r²SCAN+U+rVV10 predicts that VSnTlI6 (P312) has a total spin moment per formula unit of 0.00 μB.
r²SCANh predicts that Ga8Ag7NaSe8S8 (P1) has a total spin moment per formula unit of 0.00 μB.